Calculations on InCd$_{2}$LiTe$_{2}$Se$_{2}$ [Fmm2, No. 42] with N12 yield a volume of 30.3 Å3/atom.
With DFT-r2SCAN, we obtain for NbP [P$\bar{6}$m2, No. 187] an ε$_{2}$ at 0.5 eV excluding the intraband (Drude) term of 14, an ε$_{2}$ at 0.75 eV excluding the intraband (Drude) term of 20, an ε$_{2}$ at 1 eV excluding the intraband (Drude) term of 20, an ε$_{2}$ at 1.25 eV excluding the intraband (Drude) term of 20, an ε$_{2}$ at 1.5 eV excluding the intraband (Drude) term of 23 and an ε$_{2}$ at 2 eV excluding the intraband (Drude) term of 23.